First-principles data

Crystal & Space group & Method & Result \\
\hline
InBi3Ag4S8 & R-3m & r2SCAN & field gradient Vzz (Bi) 3.83 ×10²¹ V/m²; field gradient's asymmetry (Bi) 0.16; quadrupole coupling size (Bi) 39.1 MHz; highest NQR line (Bi) 6.50 MHz; field gradient Vzz (In) 0.79 ×10²¹ V/m²; field gradient's asymmetry (In) 0.37 \\
Bi2AlLiRb2 & Ibam & r2SCAN+rVV10 & field gradient Vzz (Bi) -34.4 ×10²¹ V/m²; field gradient's asymmetry (Bi) 0.03; quadrupole coupling size (Bi) 351 MHz; highest NQR line (Bi) 58.4 MHz \\
InLaS2 & R3m & r2SCAN+rVV10 & field gradient Vzz (La) 6.57 ×10²¹ V/m²; field gradient's asymmetry (La) 0.00; quadrupole coupling size (La) 32.7 MHz; highest NQR line (La) 7.02 MHz; field gradient Vzz (In) -3.51 ×10²¹ V/m²; field gradient's asymmetry (In) 0.00 \\
InNb3Te3 & P21/m & r2SCAN+rVV10 & field gradient Vzz (In) -2.34 ×10²¹ V/m²; field gradient's asymmetry (In) 0.01; quadrupole coupling size (In) 43.6 MHz; highest NQR line (In) 7.27 MHz \\
La2Rh5GaB2 & P4/mbm & r2SCAN & field gradient Vzz (La) 30.0 ×10²¹ V/m²; field gradient's asymmetry (La) 0.29; quadrupole coupling size (La) 149 MHz; highest NQR line (La) 31.8 MHz; field gradient Vzz (Ga) 6.30 ×10²¹ V/m²; field gradient's asymmetry (Ga) 0.00 \\
Bi2AcRb3O6 & P-3m1 & r2SCAN & field gradient Vzz (Bi) -52.4 ×10²¹ V/m²; field gradient's asymmetry (Bi) 0.00; quadrupole coupling size (Bi) 535 MHz; highest NQR line (Bi) 89.2 MHz; field gradient Vzz (Ac) -9.82 ×10²¹ V/m²; field gradient's asymmetry (Ac) 0.00 \\
Bi5Ba4As2 & P2/m & r2SCAN+rVV10 & field gradient Vzz (As) -22.9 ×10²¹ V/m²; field gradient's asymmetry (As) 0.51; quadrupole coupling size (As) 172 MHz; highest NQR line (As) 89.6 MHz \\
ordered V3Sn0.75Si0.25 & Pmmm & r2SCAN & field gradient Vzz (Si) -1.79 ×10²¹ V/m²; field gradient's asymmetry (Si) 0.32 \\